[DFT (LDA)] tungsten (Fm-3m, #225): conventional cell volume = 62.38 Å³, number of atoms in the cell = 4
[DFT (r2SCAN)] NiMg6LiO8 (P4/mmm, #123): unit cell volume = 144.8 Å³, number of formula units Z = 1, volume per atom = 9.050 Å³